Simulation summary

HSE06 hybrid DFT run on tetragonal AlNaSiO₄ in I4̄ finished: theoretical lowest direct band-gap energy E_dir = 6.706 eV
r2SCAN + SOC run on FrRh5S8 in C2/m finished: band gap E_g including spin-orbit coupling (r2SCAN) = 0.62 eV
r2SCAN meta-GGA run on LaZn/β-Ga₂O₃ (100) finished: γ_int = -4.12 J/m²
r2SCAN meta-GGA run on La8Co3Rh in Cm finished: electric field gradient (EFG) V_zz at rhodium nuclei = 3.47 ×10²¹ V/m², Rh-site field-gradient asymmetry parameter = 0.09
r2SCAN meta-GGA run on SrIr2GeSi in P4/nmm finished: mean Bader charge on strontium atoms = 1.40 e, mean Bader charge on iridium atoms = -1.34 e, mean Bader charge on germanium atoms = 0.34 e, mean Bader charge on silicon atoms = 0.94 e
revTPSS run on monoclinic PbGeAs₂O₈ in C2/m (remark: doubtful: it includes the strain energy of another functional's geometry) finished: formation energy from the elements = -1.32 eV per atom
r2SCAN meta-GGA run on Cs2RbMgF5 in Immm finished: formation energy from the elements = -3.21 eV per atom
r2SCAN meta-GGA run on orthorhombic Pt₄MoV in Pmmm, lattice fixed to that of NbMoPt₄ finished: lowest Γ-point phonon frequency excluding acoustic modes (imaginary reported as negative) = 64.35 cm-1
r2SCAN meta-GGA run on B2 AlNi in Pm3̄m finished: density of states N(E) averaged over approximately E_F ± 0.4 eV = 0.430 states/eV per atom, Hill shear modulus = 86.23 GPa, Young's modulus (Voigt–Reuss–Hill average) = 222.7 GPa, C11 = 237.6 GPa, C12 = 147.8 GPa, C44 = 133.3 GPa [experiment: shear modulus 71.5 GPa (B2, 298 K), Young's modulus 184 GPa (B2, 298 K), C11 212 GPa (B2, single crystal, 298 K), C12 143 GPa (B2, single crystal, 298 K), C44 113 GPa (β2 (CsCl type), single crystal, 298 K)]
r2SCAN meta-GGA run on orthorhombic SnAu₅Sc₆ in Immm finished: optical absorption per unit volume of a small spherical particle in water between 400 and 700 nm = 19 μm²/μm³, optical absorption per unit volume of a small spherical particle in water between 700 and 1350 nm = 10 μm²/μm³
HSEsol run on perovskite AlTi₃C, +2.25% axial strain along [110] at fixed cross-section finished: lowest Γ-point phonon frequency excluding acoustic modes (imaginary reported as negative) = 211.5 cm-1
r2SCAN+rVV10 run on orthorhombic ScCs₂Te₃ in Cmcm finished: occupation n_5p per Cs atom = 6.0, normalized first moment of the occupied Cs 5p projected density of states about E_F = -9.02 eV, occupation n_3d per Sc atom = 1.7, normalized first moment of the occupied Sc 3d projected density of states about E_F = -2.09 eV, occupation n_5s per Te atom = 1.8, normalized first moment of the occupied Te 5s projected density of states about E_F = -10.70 eV
r2SCAN meta-GGA run on orthorhombic Al₂CoSc₈ in Immm finished: local magnetic moment on Co = -0.67 Bohr magnetons, local magnetic moment on Al = -0.05 Bohr magnetons
r2SCAN meta-GGA run on cubic IrYNaH₆ in F4̄3m finished: mass loss as H₂ in the first decomposition step = 0.33 %
r2SCAN+rVV10 run on monoclinic MnSrGe₂S₆ in C2/c finished: mean energy of the filled sulfur 3p states measured from the valence band edge = -2.19 eV
r2SCAN+rVV10 run on HfZr2Se6 in P-3m1, at 600 K finished: median group velocity of heat-carrying phonons along the direction of lowest thermal conductivity = 1.4 km/s, κ-weighted median phonon lifetime for transport along the least conductive direction = 24 ps